Simulation summary

Task: estimate the r2SCAN meta-GGA result for a (010)-oriented surface of orthorhombic SrAlO(BO3) in Pccn (outermost layer O, subsurface Sr, O and B).
Answer: filled surface states above valence top 0.12 eV and tensile surface stress averaged over directions 0.0 N/m

Q: What does r2SCAN meta-GGA give for the (10-1) surface of SrCa5O6 in C2/m (ending in SrCa5O6 over SrCa5O6)?
A: The filled surface states above valence top is 0.13 eV, the empty surface states below conduction bottom is 0.60 eV and the tensile surface stress averaged over directions is 2.0 N/m.

Q: What does r2SCAN meta-GGA give for the (211) surface of NaYTiO4 in Pbcm (ending in Na2O over 2 O)?
A: The filled surface states above valence top is 0.25 eV and the tensile surface stress averaged over directions is 1.4 N/m.

Task: estimate the r2SCAN+U result for a (001)-oriented surface of double perovskite Sr2NiUO6 (outermost layer half a plane of Sr2O2, subsurface 2 O).
Answer: filled surface states above valence top 0.39 eV and tensile surface stress averaged over directions 0.5 N/m

Task: estimate the r2SCAN+U result for a (110)-oriented surface of tetragonal Sr2MnSi2O7 in P-421m (outermost layer half a plane of Mn, subsurface 2 O).
Answer: filled surface states above valence top 0.45 eV, empty surface states below conduction bottom 0.19 eV and tensile surface stress averaged over directions 0.7 N/m

Q: What does r2SCAN meta-GGA give for the (010) surface of Ca2ZrSi4O12 in P21/m (ending in half a plane of CaZr over 2 O)?
A: The filled surface states above valence top is 0.46 eV, the empty surface states below conduction bottom is 1.48 eV and the tensile surface stress averaged over directions is -0.6 N/m.

Q: What does r2SCAN meta-GGA give for a (01-15)-oriented surface of alpha-Sr3(PO4)2 in R-3m (outermost layer O, subsurface 2 O)?
A: The filled surface states above valence top is 0.32 eV, the empty surface states below conduction bottom is 0.98 eV and the tensile surface stress averaged over directions is 1.0 N/m.

Task: estimate the r2SCAN meta-GGA result for the (100) surface of BaNdInO4 in P21/c (ending in O over Ba) (remark: 4f levels left out).
Answer: filled surface states above valence top 0.56 eV, empty surface states below conduction bottom 0.45 eV and tensile surface stress averaged over directions -0.4 N/m

Q: What does r2SCAN meta-GGA give for a (100)-oriented surface of ordered inverse spinel MgIn2O4 in P4122 (outermost layer half a plane of O, subsurface half a plane of In, half a plane of O and MgIn3O4)?
A: The filled surface states above valence top is 0.96 eV and the tensile surface stress averaged over directions is -0.5 N/m.

Q: What does r2SCAN meta-GGA give for a (100)-oriented surface of monoclinic BaGaSbO5 in C2/c (outermost layer O, subsurface O and BaGaSbO)?
A: The filled surface states above valence top is 0.82 eV, the empty surface states below conduction bottom is 0.31 eV and the tensile surface stress averaged over directions is 1.2 N/m.

Task: estimate the r2SCAN meta-GGA result for the (011) surface of Mg2V2O7 in C2/c (ending in 2 O over O).
Answer: filled surface states above valence top 0.31 eV and tensile surface stress averaged over directions 0.6 N/m

Task: estimate the r2SCAN+U result for a (001)-oriented surface of orthorhombic CsFeBP3O11 in Pnma (outermost layer 2 O, subsurface O).
Answer: filled surface states above valence top 0.77 eV, empty surface states below conduction bottom 0.13 eV and tensile surface stress averaged over directions 2.1 N/m

Task: estimate the r2SCAN meta-GGA result for a (20-1)-oriented surface of α-Zr2O(PO4)2 (outermost layer O, subsurface O and P).
Answer: filled surface states above valence top 0.54 eV and tensile surface stress averaged over directions 1.5 N/m

Task: estimate the r2SCAN meta-GGA result for a (110)-oriented surface of monoclinic La2Mo3O12 in C2/c (outermost layer O, subsurface half a plane of O, MoO, half a plane of O and O).
Answer: filled surface states above valence top 0.16 eV and tensile surface stress averaged over directions 0.5 N/m